| Compound | Symmetry | System | Functional | Result |
|---|---|---|---|---|
| CsRbGeBr2Cl2 | I4mm | - | r2SCAN meta-GGA | hole eff. mass (directional harmonic avg.) 0.155 m₀; ω<sub>max</sub>(Γ) of the simulation cell 207.2 1/cm |
| MnFePt<sub>2</sub>Ni<sub>4</sub> | Pmm2, no. 25 | (001) biaxial strain, ε = +1.6% | DFT (PBEsol) | N(E) within ~0.2 eV of E<sub>F</sub> 0.839 states/eV per atom; spin polarization around the Fermi energy -21.10 %; maximum site-projected spin moment 3.376 μB; E(ε) − E(0) 5.075 meV per atom; direction-averaged in-plane stress σ<sub>ip</sub> (positive for tension) 4.144 GPa |